DFT results

Task: estimate the HSE result for Ca2KRbSb2 (space group P4mm).
Answer: theoretical minimum direct energy gap 2.268 eV

Task: estimate the r2SCAN with spin–orbit coupling result for conduction electrons in Cu2Se3Si (space group Cc) (remark: The undoped crystal's own electrons and holes change the coefficient by 10 μV/K or more up to 10¹⁸ per cm³ at 900 K, and the second set's often at heavier doping and lower temperature too. Those values hang on the gap, and on giving electrons and holes the same relaxation time. r2SCAN usually makes a gap too narrow. HSE06 gives these bands a gap of 1.37 eV).
Answer: S at carrier concentration 1e+18 cm⁻³ and T = 300 K -239 uV/K, S at carrier concentration 1e+19 cm⁻³ and T = 300 K -89 uV/K and S at carrier concentration 1e+20 cm⁻³ and T = 300 K -48 uV/K

Q: What does GGA-PBEsol give for LaO6V2 (space group C2/m)?
A: The largest single-site spin moment (m_max) is 0.354 μ_B.

Task: estimate the r²SCAN result for HfMnRhRu (space group F-43m).
Answer: plasma frequency ω_p 2.84 eV, RMS Fermi velocity 2.98 ×10⁵ m/s and ρ_0 × λ 20.6 ×10⁻¹⁶ Ω m²

Task: estimate the r²SCAN result for Al4Nb2Zr (space group I4/mmm).
Answer: unscreened Drude ħω_p 2.09 eV, minimum Drude plasma frequency over polarization directions 2.01 eV, energy of the lowest plasmon mode 17.58 eV, fraction of incident sunlight absorbed by an opaque specimen 43 %, luminous transmittance of a 10 nm thick film 22 % and width of the photon-energy range with hyperbolic dispersion 0.00 eV

Q: What does HSE06 with spin–orbit coupling give for conduction electrons in Rb2Se4Te (space group C2/m)?
A: The S at carrier concentration 1e+18 cm⁻³ and T = 900 K is -683 uV/K, the S at carrier concentration 1e+19 cm⁻³ and T = 900 K is -485 uV/K, the S at carrier concentration 1e+20 cm⁻³ and T = 900 K is -291 uV/K and the S at carrier concentration 1e+21 cm⁻³ and T = 900 K is -121 uV/K.

Task: estimate the Boltzmann transport at a constant relaxation time (r2SCAN's bands fitted to HSE06's, with spin-orbit coupling) result for Cu2HgSiS4 (space group I-42m) (temperature: 600, bands: hse06, doping: 19).
Answer: S (p = 10¹⁹ cm⁻³, T = 600 K, constant τ) 527 uV/K, hole conductivity effective mass at 600 K and a carrier concentration of 10¹⁹ cm⁻³ 1.04 m₀, N_v*K* (p-type, 10¹⁹ cm⁻³, 600 K) 5.0, p-type PF_max (600 K, τ = 10 fs) 63.5 μW/(cm K²), doping-optimized p-type power factor along the most favorable axis at 600 K for a 10 fs scattering time 72.5 μW/(cm K²) and p-type power factor anisotropy at 600 K (best-axis peak over worst-axis value at the same doping) 1.6

Q: What does r²SCAN give for F2La2O7Ta2 (space group C2/m) (at 300 K)?
A: The lattice thermal conductivity (k_L) is 5.8 W/mK, the phonon thermal conductivity of the isotopically pure crystal is 5.8 W/mK, the κ_ph with boundary scattering for 100 nm grains is 4.3 W/mK, the thermal diffusivity due to phonons is 2.5 mm²/s, the volumetric specific heat at constant volume is 2.33 MJ/(m³ K) and the heat-capacity-weighted anharmonic linewidth (% of frequency) is 2.3.

Q: What does r2SCAN with HSE06 band edges give for a chlorine substitutional on oxygen in O4ScTa (space group Pnc2) (site 4c at 0.19 0.21 0.29) (remark: further charges may be stable)?
A: The E_ZPL (hole capture, initial charge 0) is 4.60 eV, the reorganisation energy λ for hole capture by a centre of charge 0 is 0.83 eV, the mean energy of the phonons coupled to hole capture by a centre of charge 0 is 82 meV, the lower-bound estimate of the Huang–Rhys parameter S for hole trapping in charge state 0 is 10.1, the classical barrier for nonradiative hole capture in charge state 0 is 4.27 eV and the PL peak position for radiative hole capture by the 0 charge state is 3.77 eV.

Task: estimate the r2SCAN+rVV10 result for AsBi5Ca8 (space group I-4).
Answer: average volume per atom 30.4 Å^3/atom

Q: What does r²SCAN give for Sr3Ni4As4 (space group Immm)?
A: The average Bader volume of Sr is 17.8 Å3, the average Bader volume of Ni is 16.0 Å3 and the average Bader volume of As is 24.0 Å3.

Q: What does r2SCAN+U give for NiV2O6 (space group C2/m)?
A: The V quadrupolar coupling magnitude is 7.09 MHz and the maximum vanadium nuclear quadrupole resonance (NQR) frequency is 1.50 MHz.